When TmCuSi (P63/mmc) is calculated with DFT (r2SCAN), the plasma frequency is 2.99 eV, the rms Fermi velocity is 4.08 ×10⁵ m/s, the resistivity times mean free path is 27.5 ×10⁻¹⁶ Ω m², the lowest plasma frequency is 1.98 eV, the highest plasma frequency is 3.39 eV and the resistivity times mean free path along best axis is 21.6 ×10⁻¹⁶ Ω m².
When p-type carriers in barium carbide (C2/c) is calculated with HSE06+SOC, the Seebeck coefficient at 600 K (doping 1e+18 per cm³) is 833 μV/K, the Seebeck coefficient at 600 K (doping 1e+19 per cm³) is 635 μV/K, the Seebeck coefficient at 600 K (doping 1e+20 per cm³) is 436 μV/K and the Seebeck coefficient at 600 K (doping 1e+21 per cm³) is 238 μV/K.
When Bi2ZnMnO6 (R3) is calculated with r2SCAN+U, the isochoric specific heat at 298 K is 0.319 J/(g K).
When p-type carriers in potassium hydrogen selenite (P-1) is calculated with r2SCAN+SOC, the Seebeck coefficient at 900 K (doping 1e+18 per cm³) is 791 μV/K, the Seebeck coefficient at 900 K (doping 1e+19 per cm³) is 592 μV/K, the Seebeck coefficient at 900 K (doping 1e+20 per cm³) is 394 μV/K and the Seebeck coefficient at 900 K (doping 1e+21 per cm³) is 192 μV/K.
We ran hybrid DFT (HSE06) on TiSn3O8 (Pc) and found that its volume is 11.6 Å³ per atom.
We ran DFT (r2SCAN) on paraelectric hexagonal yttrium manganite (P63/mmc) (remark: the magnetic order is undecided) and found that its largest atomic moment is 3.14 μB and its magnetisation is 0.00 T. In experiments on YMnO3 (hexagonal YMnO3 type, P63cm), the ordered moment is 3.5 μB (for Mn, neutron diffraction). In experiments on YMnO3 (hexagonal, P63cm), the saturation moment per atom is 0.04 μB (in a saturating field, average per Mn over oxygen-deficient strained film on Al2O3 with coexisting ferromagnetic and antiferromagnetic regions, SQUID magnetometry).
We ran DFT (r2SCAN) on Sc5CoCu2 (Pbam) and found that its site moments (Co) is -0.61 μB.
When FrKMnCl4 (P21/m) is calculated with r2SCAN+U+rVV10, the formation energy is -1.98 eV per atom.
We ran DFT (r2SCAN) on Hf5Sb9 (P4/n) and found that its states at the Fermi level per eV per atom of its element (Hf 5d) is 0.48, its states at the Fermi level per eV per atom of its element (Sb 5s) is 0.021 and its states at the Fermi level per eV per atom of its element (Sb 5p) is 0.23.
When Hg3(AsO4)Br (P213) is calculated with DFT (r2SCAN), the energy above hull is 0.0 meV/atom, the cohesive energy is 2.70 eV/atom, the density is 8.79 g/cm³ and the formation energy with spin-orbit coupling is -0.814 eV/atom.
When B11 TiAg (+1.6% uniaxial strain along [110], other dimensions held) is calculated with HLE17 (remark: doubtful), the mean Fermi velocity is 2.599 10⁵ m/s.
We ran DFT (r2SCAN) on Nb5BeZn2 (I4/mcm) and found that its magnetic moment is 0.00 μB per atom.
When Rb4MnBr6 (R-3c) is calculated with r2SCAN+U+rVV10 shifted to the HSE06 gap, the onset of direct absorption at 1 per μm is 5.16 eV, the calculated onset above band gap is 0.45 eV, the onset of direct absorption at 10 per μm is 5.69 eV, the direct absorption at 589 nm is 0.00 per μm and the efficiency of an ideal solar cell 0.5 μm thick by direct absorption is 0.0 %.
When Fe3O2(O2)3 (R-3m) is calculated with hybrid DFT (HSE06), the formation energy is -0.84 eV per atom.
When p-type carriers in KAs4O6(N3) (P6/mmm) is calculated with HSE06+SOC, the Seebeck coefficient at 600 K (doping 1e+18 per cm³) is 745 μV/K, the Seebeck coefficient at 600 K (doping 1e+19 per cm³) is 546 μV/K, the Seebeck coefficient at 600 K (doping 1e+20 per cm³) is 348 μV/K and the Seebeck coefficient at 600 K (doping 1e+21 per cm³) is 149 μV/K.
We ran DFT (r2SCAN) on Pt2Ag3 (101) (I4/mmm) (5.5 Å film) and found that its surface energy is 1.43 J/m².
When ZnV3O7 (Pnma) is calculated with r2SCAN+U, the magnetisation is 0.26 T.
When Li2Sr2ZrS5 (C2/m) is calculated with DFT (r2SCAN), the quadrupole coupling size (Sr) is 33.3 MHz, the highest NQR line (Sr) is 5.53 MHz, the field gradient Vzz (Zr) is -10.8 ×10²¹ V/m², the field gradient's asymmetry (Zr) is 0.19, the quadrupole coupling size (Zr) is 46.1 MHz and the highest NQR line (Zr) is 13.7 MHz.
When Fe2PtAl (P4/mmm) is calculated with DFT (r2SCAN), the nearest neighbours (Fe–Fe) is 2.57 Å and the nearest neighbours (Pt–Al) is 2.57 Å.
We ran DFT (r2SCAN) on AgC4PN4F2 (Pbcm) and found that its r2SCAN gap without the coupling is 4.06 eV.
We ran r2SCAN+SOC on rock-salt silver fluoride (remark: The undoped crystal's own electrons and holes change the coefficient by 10 μV/K or more up to 10²¹ per cm³ at 300 K, up to 10²¹ at 600 K and up to 10²¹ at 900 K, and the second set's often at heavier doping and lower temperature too. Those values hang on the overlap, and on giving electrons and holes the same relaxation time. r2SCAN can close a real gap. HSE06 gives these bands a gap of 1.31 eV) and found that its undoped carriers of each sign (300 K) is 7.7e+19 per cm³, its undoped carriers of each sign (600 K) is 1.6e+20 per cm³ and its undoped carriers of each sign (900 K) is 2.5e+20 per cm³.
We ran DFT (r2SCAN) on Ir3PtGa4 (P4/mmm) (remark: metallic, and in good metals electrons carry most of the heat) and found that its bulk over shear modulus is 3.84, its longitudinal sound speed is 4.45 km/s, its transverse sound speed is 1.96 km/s, its mean sound speed is 2.21 km/s, its Debye temperature is 272 K and its minimum lattice thermal conductivity is 0.80 W/(m K).
When a 2D form of TaSnS4 (C2/m) (1 layer) is calculated with DFT (LDA), the density of states within about 0.2 eV of the Fermi level is 0.428 states/eV per atom.
When Sr2MgIn3 (Cm) is calculated with DFT (r2SCAN), the bulk modulus is 37 GPa.
When Ba2CaCu2Si2 (R-3m) is calculated with r2SCAN+rVV10, the barrier to sliding is 0.09 meV/Å² and the barrier to sliding, at the harder gap if there are two is 0.09 meV/Å².
We ran DFT (r2SCAN) on Sr5BiNi2O10 (I4/mmm) and found that its Curie temperature is 440 K, its mean field temperature is 708 K, its Curie Weiss temperature is 708 K and its magnon bandwidth is 1540 meV.
When Fr3K2AgSb2 (R-3m) is calculated with r2SCAN+rVV10, the energy above hull is 0.0 meV/atom, the density is 5.45 g/cm³ and the formation energy with spin-orbit coupling is -0.525 eV/atom.
When K3AgU2S6 (C2/m) is calculated with r2SCAN+rVV10, the mean Bader basin volume (K) is 20.6 Å³, the mean Bader basin volume (Ag) is 20.8 Å³, the mean Bader basin volume (U) is 19.6 Å³ and the mean Bader basin volume (S) is 30.7 Å³.
When Mn2VGa (Fm-3m) is calculated with DFT (r2SCAN), the plasma frequency is 4.33 eV, the rms Fermi velocity is 4.51 ×10⁵ m/s, the resistivity times mean free path is 12.9 ×10⁻¹⁶ Ω m² and the spin polarisation of current is 59 %.
When Mn5Si (P4/mmm) is calculated with DFT (r2SCAN), the reflectance (450 nm) is 47 %, the reflectance (550 nm) is 50 %, the reflectance (633 nm) is 50 % and the reflectance (650 nm) is 51 %.
We ran hybrid DFT (HSE06) on a vacant oxygen site in ordered Sr0.5Ca0.5O (I41/amd) (remark: further charges may be stable) and found that its transition level above valence band (+2/+1) is 2.33 eV, its transition level below conduction band (+2/+1) is 2.69 eV, its transition level above valence band (+1/0) is 3.89 eV and its transition level below conduction band (+1/0) is 1.13 eV.
When Sr3MoO6 (P21/c) is calculated with DFT (PBEsol) (remark: doubtful), the hole mass (harmonic mean over directions) is 3.630 m_e.